Simulation summary

Sr10FeRu4O20 (I4/m)
functional: r²SCAN+U
magnetization: 0.34 T
spin polarization at the Fermi level: -100 %

Ba3CrNp2O9 (P-3m1)
functional: r²SCAN
magnetization: 0.10 T

CsLiVCl6 (P312)
functional: r²SCAN+U+rVV10
magnetization: 0.044 T

Co2Ti3Sb(PO4)6 (P1)
functional: r²SCAN+U
magnetization: 0.13 T

Sc12Ni6Si (Im-3)
functional: r²SCAN
magnetization: 0.022 T
spin polarization at the Fermi level: -21 %

Eu3Ti2O5 (Immm)
functional: r²SCAN+U
magnetization: 1.75 T
spin polarization at the Fermi level: 66 %

NaV4O8 (Cm)
functional: r²SCAN+U
magnetization: 0.40 T

AgCu3Mn4O12 (Im-3)
functional: r²SCAN+U
magnetization: 0.50 T
spin polarization at the Fermi level: 87 %

Sr2TiPd4Sb3 (P-4m2)
functional: r²SCAN
magnetization: 0.064 T
spin polarization at the Fermi level: -11 %

ordered Sr0.75Ca0.25 (Pm-3m)
functional: r²SCAN
magnetization: 0.042 T
spin polarization at the Fermi level: -13 %

Cs2NpO2Cl4 (C2/m)
functional: r²SCAN+rVV10
magnetization: 0.046 T

Ca2V(PO4)(P2O7) (P21/c)
functional: r²SCAN+U
magnetization: 0.12 T

BaCa2PuCl8 (P2/m)
functional: r²SCAN+rVV10
magnetization: 0.19 T

C34H30N2NiO12 (P-1)
functional: r²SCAN+rVV10
magnetization: 0.031 T

Ca2MnAlO5 (Ima2)
functional: r²SCAN+U
magnetization: 0.43 T
spin polarization at the Fermi level: 100 %

MgRhIrO6 (P-31c)
functional: r²SCAN
magnetization: 0.34 T
spin polarization at the Fermi level: 20 %

Co14Al (P42/mnm)
functional: r²SCAN
magnetization: 1.77 T
spin polarization at the Fermi level: -68 %

EuGeS3 (P-1)
functional: r²SCAN+rVV10
magnetization: 0.66 T

Ag2NiMnO4 (P2/m)
functional: r²SCAN+U
magnetization: 0.00 T
energy of the lowest non-ferromagnetic order relative to the ferromagnetic state: -24 meV per magnetic atom

Np3(SH)S5 (Cmc21)
functional: r²SCAN
magnetization: 0.50 T
spin polarization at the Fermi level: 100 %

Ba4NpPu3O12 (R-3)
functional: r²SCAN+U
magnetization: 0.31 T